First-principles data

r2SCAN with HSE06 band edges run on Hf/α-Ga₂O₃ (0001) (remark: this method failed its lab check) finished: electron Schottky barrier = -0.49 eV, hole Schottky barrier = 5.12 eV
r2SCAN+rVV10 with HSE06 band edges run on I41/amd Mo2N(100) on Fm-3m SrO(100) (remark: this method failed a lab check: a barrier's change between two metals on one substrate) finished: electron Schottky barrier = 1.72 eV, hole Schottky barrier = 3.05 eV
r2SCAN with hybrid band edges run on amorphous Y0.8Zn0.2O1.4 on GaN (remark: a learned potential made the glass; this method failed a lab check: barrier for electrons) finished: conduction band lineup (Y₀.₈Zn₀.₂O₁.₄ measured from GaN) = 1.233 eV
r2SCAN+rVV10 with HSE06 band edges run on Ni₃B (010) on a HfSe₂ (0001) substrate (remark: this method failed a lab check: a barrier's change between two metals on one substrate) finished: electron Schottky barrier = 0.20 eV, hole Schottky barrier = 0.80 eV
r2SCAN with HSE06 band edges run on TaNi₂/Si (001) (remark: this method failed its lab check) finished: electron Schottky barrier = 0.43 eV, hole Schottky barrier = 0.69 eV
r2SCAN+rVV10 with HSE06 band edges run on NiAl(110) on ThO2(111) (fluorite structure) finished: electron Schottky barrier = 2.33 eV
r2SCAN+rVV10 with HSE06 band edges run on MgO (001)/Ta (110) interface finished: electron Schottky barrier = 2.74 eV
r2SCAN+rVV10 with HSE06 band edges run on Ni₂B (110) on a Sr₂PdO₃ (001) substrate (remark: this method failed a lab check: a barrier's change between two metals on one substrate) finished: electron Schottky barrier = 0.51 eV, hole Schottky barrier = 1.52 eV
r2SCAN+rVV10 with HSE06 band edges run on NbAu₂ (101̄0) on a Sr₃SiO₅ (101) substrate (remark: this method failed a lab check: a barrier's change between two metals on one substrate) finished: electron Schottky barrier = 1.60 eV, hole Schottky barrier = 4.01 eV
r2SCAN+rVV10 with HSE06 band edges run on ScSb (100) on a ZnSe (110) substrate (remark: this method failed a lab check: a barrier's change between two metals on one substrate) finished: electron Schottky barrier = 0.68 eV, hole Schottky barrier = 1.66 eV
r2SCAN+rVV10 with HSE06 band edges run on TaB (010) on a Ba₂ZnAs₂ (010) substrate (remark: this method failed a lab check: a barrier's change between two metals on one substrate) finished: electron Schottky barrier = 0.12 eV, hole Schottky barrier = 1.00 eV
r2SCAN+rVV10 with HSE06 band edges run on Ir(111) on SrMoO4(001) (scheelite structure) finished: electron Schottky barrier = 1.38 eV